DFT results

1. monoclinic TaVSi₄ (No. 3): DFT (r2SCAN) total magnetization per formula unit 0.00 Bohr magnetons
2. trigonal HfCdB (No. 164): DFT (r2SCAN) total magnetization per formula unit 0.00 Bohr magnetons
3. LiMnFeCl6 (Pnn2): r²SCAN+U total magnetization per formula unit 0.00 Bohr magnetons
4. hexagonal Ba₅Y₂Al₂ZrO₁₃ (No. 194): DFT (r2SCAN) total magnetization per formula unit 0.00 Bohr magnetons